DFT results

We ran PBE+D3(BJ) on a two-dimensional (2D) nanosheet of gallium(II) sulfide in R3m, rhombohedral (1L) and found that its cleavage energy is 0.3 J/m².

We ran PBE+D3(BJ) on a two-dimensional (2D) nanosheet of ordered Sn$_{0.5}$Ge$_{0.5}$SSe in Pm, monoclinic (1L) and found that its cleavage energy is 0.4 J/m².

When a sheet of MoSn2S6 in R-3 (1 layer) is calculated with DFT (LDA) (remark: doubtful: the cell's symmetry or starting geometry may have kept it from a lower structure), the cleavage energy is 0.3 J/m².

When a two-dimensional (2D) nanosheet of SnCuO$_{2}$ in P4mm, tetragonal (1L) is calculated with DFT (LDA), the cleavage energy is 0.2 J/m².

We ran PBE+D3(BJ) on a two-dimensional (2D) nanosheet of 3R-niobium disulfide (2-layer) and found that its cleavage energy is 0.6 J/m².

We ran r2SCAN+D3(BJ) on a sheet of WMoS2Se2 in Cm (1 layer) and found that its cleavage energy is 0.4 J/m².

We ran r2SCAN+D3(BJ) on a sheet of 2H-WSSe in P63mc (3 layers) and found that its cleavage energy is 0.5 J/m².

We ran PBE+D3(BJ) on a two-dimensional (2D) nanosheet of Mo$_{3}$S$_{4}$Te$_{2}$ in Cm, monoclinic (2-layer) and found that its cleavage energy is 0.7 J/m².

We ran PBE+D3(BJ) on a two-dimensional (2D) nanosheet of antimony sulfide in R-3m, rhombohedral (1L) and found that its cleavage energy is 0.4 J/m².

When a two-dimensional (2D) nanosheet of 3R-niobium diselenide (2-layer) is calculated with PBE+D3(BJ), the cleavage energy is 0.6 J/m².

When a sheet of YCl in R-3m (2 layers) is calculated with PBE+D3(BJ), the cleavage energy is 0.2 J/m².

When a two-dimensional (2D) nanosheet of ordered GaTe$_{0.5}$Se$_{0.5}$ in R3m, rhombohedral (3-layer) is calculated with PBE+D3(BJ), the cleavage energy is 0.3 J/m².